r²SCAN+rVV10 predicts that LaVP2 (space group Cm, no. 8) has a net magnetic moment of 0.10 μB/formula unit.
r²SCAN gives Cs2AuBi (space group Cmcm, no. 63) a total spin moment per formula unit of 0.00 μB.
r²SCAN gives Mn4NiZnN2 (space group P-6m2) a total spin moment of 0.00 μB/formula unit.
r²SCAN+rVV10 predicts that MnCu (space group P4/mmm, no. 123) has a net magnetisation per formula unit of 0.00 μB.
r²SCAN+U predicts that SrLaCoSbO6 (space group Pc) has a magnetic moment per formula unit of 0.00 μB.
r²SCAN gives Ca2CuAl2Si3 (space group P3m1, no. 156) a magnetic moment of 0.00 μB/formula unit.
r²SCAN+rVV10 predicts that elpasolite CLYB has a total magnetic moment of 0.00 μB per formula unit.
r²SCAN predicts that RbSiNH4F14 (space group I-4, no. 82) has a magnetic moment of 0.00 μB per formula unit.
revTPSS predicts that CoRuAl (space group I4mm, no. 107) (remark: another spin order may be lower) has a total magnetic moment of 2.15 μB/formula unit.
r²SCANh gives Rh2WO6 (space group P42/mnm) a magnetic moment of 0.00 μB/formula unit.
r²SCAN+rVV10 predicts that NiIrGe2 (space group P2_1/m, no. 11) has a net magnetisation of 0.00 μB per formula unit.
r²SCAN gives La6Fe2In (space group Immm) a net moment per formula unit of 0.39 μB.